Simulation summary

compound, case, theory, remark, segregation energy from bulk Si [eV], energy of segregation to the interface from within NiSi [eV]
P in place of Si at the interface of NiSi(001) on Si(001), 0.56×10¹⁴ per cm², r²SCAN, the contact is strongly strained; the reference site may not be converged; an idealized interface; this method failed its lab check, -0.78, -0.92